DFT results

Crystal, Space group, Theory, Result
NbSbO4, Cc, DFT-r2SCAN, unit-cell volume 329.3 Å³; number of atoms in the cell 24
AlInSi2O7, C2, vdW-DF-cx, unit cell volume 239.1 Å³; number of formula units Z 2
Rb2NiP2, Cmcm, DFT-r2SCAN, volume of the conventional unit cell 555.4 Å³; number of formula units Z 4; volume per atom 27.77 Å³
KSr4SiS4, Pban, DFT-r2SCAN, volume of the unit cell (80 atoms) 2255 Å³
V8Pd, I4/mmm, MACE-MPA-0 (machine-learned potential), volume of the unit cell (18 atoms) 242.9 Å³
Cd2SeTe, P-4m2, DFT-PBEsol, unit cell volume 124.9 Å³; number of formula units Z 1
LaTaO4, P-4m2, DFT-PBE, unit cell volume (6 atoms) 76.74 Å³; volume per atom 12.79 Å³
ZrScAgHg5, Amm2, MACE-MPA-0 (machine-learned potential), volume of the conventional unit cell (Z = 2) 345.3 Å³
GeSnS3Te, P3m1, r²SCAN+D3(BJ), unit cell volume (6 atoms) 138.3 Å³
GaB5N4P2, P-6m2, GFN1-xTB (tight binding), cell volume (12 atoms) 152.1 Å³; volume per atom 12.68 Å³
Pt2Si3, P63/mmc, rSCAN, unit cell volume (Z = 2) 159.2 Å³
ScHfOsAl, F-43m, DFT-r2SCAN, unit cell volume (16 atoms) 282.7 Å³; volume per atom 17.67 Å³
Mg5InAl, P4/mmm, DFT-r2SCAN, unit cell volume (7 atoms) 162.3 Å³
Tl2CuMnFeTe4, P4222, r²SCAN+rVV10, cell volume (18 atoms) 509.2 Å³; volume per atom 28.29 Å³
Al, Fm-3m, DFT-r2SCAN, unit cell volume (4 atoms) 63.64 Å³
Mg2ZrN2, P-3m1, PET-OMAD-S (machine-learned potential), unit-cell volume 67.44 Å³; number of atoms in the cell 5; volume per atom 13.49 Å³
BaMgSbH, P4/nmm, SevenNet-0 (machine-learned potential), conventional cell volume (8 atoms) 210.6 Å³
Ta10Te5Se13, Cmc21, r²SCAN+rVV10, volume of the conventional unit cell 2521 Å³; number of formula units Z 4
Pt12In3Sb, P4/mmm, DFT-r2SCAN, unit cell volume (16 atoms) 260.2 Å³; volume per atom 16.26 Å³
TlAgMn3Te4, Ima2, r²SCAN+rVV10, volume of the unit cell 1120 Å³; number of formula units Z 4; volume per atom 31.11 Å³
In2Ga3AlAs6, P2, PET-OMat-S (machine-learned potential), volume of the conventional unit cell 307.5 Å³; number of atoms in the cell 12; volume per atom 25.62 Å³
Ba3GeO5, P-43m, rigid-ion Morse (force field), conventional cell volume 179.2 Å³; number of formula units Z 1
C12F8N4S2, C2/m, rVV10, unit cell volume 657.3 Å³; number of formula units Z 2
PbSnZr2O6, P4/mmm, DFT-PBEsol, volume of the unit cell 141.6 Å³; number of atoms in the cell 10